r2SCAN run on SrGa₃Sn in Imm2 finished: lightness (L*) = 81, a* coordinate in CIELAB color space = 1, b* coordinate in CIELAB colour space = -3, colour coordinate C* (CIELAB) = 3
r²SCAN+rVV10 run on FrInP₂S₇ in C2 finished: cell volume per atom = 26.5 Å3/atom
r2SCAN run on Nb3Rh on Si(110) finished: interfacial energy per unit area (γ_int) = -0.12 J/m^2
PBEsol run on CsNbP2O8 in C2/m, neutral P interstitial, 36-atom cell finished: displacement d_max of the most displaced host atom = 1.424 angstrom